Computed values

| Crystal | Space group | Method | Theoretical density [g cm⁻³] |
|---|---|---|---|
| Ni3Pd5 | Cmmm | r2SCAN | 10.9 |